crystal; space group; system; method; G0W0-corrected r2SCAN minimum direct band gap [eV]; lowest direct bandgap relative to the fundamental bandgap (one-shot GW from r2SCAN) [eV]
rhombohedral Ca3AsP; R-3; start: r²SCAN; G0W0@r2SCAN; 2.39; 0.00